| crystal | symmetry | method | remark | result |
|---|---|---|---|---|
| AgCuNi2O4 | P-6m2 | PBEsol | - | volume of the unit cell (8 atoms) 84.94 Å³ |
| V5O4S | P63/mmc | r2SCAN | - | volume of the unit cell (Z = 2) 216.4 Å³ |
| Cs2HfF6 | P-3m1 | revTPSS | - | volume of the unit cell (9 atoms) 185.0 Å³ |
| TiCoC | P-62m | r2SCAN | - | volume of the unit cell (9 atoms) 86.13 Å³ |
| ThAsH | P4/nmm | PBE | - | volume of the unit cell (6 atoms) 110.3 Å³ |
| In2Ga3AlAs6 | P3m1 | r2SCAN | - | volume of the unit cell 296.0 Å³; number of formula units Z 1; volume per atom 24.67 Å³ |
| CsH2I | Pmmn | HSE06+D3 | - | volume of the unit cell 254.8 Å³; number of atoms in the cell 8 |
| SnGeSTe | R3m | PET-OMat-S (machine-learned potential) | - | volume of the unit cell (hexagonal axes) 325.9 Å³; number of formula units Z 3 |
| V3MoN4 | P63/mmc | PBE | - | volume of the unit cell (Z = 2) 143.4 Å³ |
| ZrHfSnS6 | P3m1 | LDA | - | volume of the unit cell 190.3 Å³; number of formula units Z 1 |
| pyrite-type ZnS2 | - | optB86b-vdW | - | volume of the unit cell 210.6 Å³; number of formula units Z 4; volume per atom 17.55 Å³ |
| LiCaZnSiC6 | P-3m1 | r2SCAN | - | volume of the unit cell 248.6 Å³; number of atoms in the cell 20 |
| ErNiB4 | I4/mmm | r2SCAN | - | volume of the unit cell (Z = 8) 471.4 Å³ |
| BaSrCaRuO6 | F-43m | SevenNet-0 (machine-learned potential) | not the ground state | volume of the unit cell 585.3 Å³; number of atoms in the cell 40 |
| Ni5IrGe3 | Amm2 | HISS | - | volume of the unit cell (Z = 2) 213.2 Å³ |
| ordered Al0.5Sc0.25In0.25N | P2/m | LDA | - | volume of the unit cell 78.82 Å³; number of atoms in the cell 8 |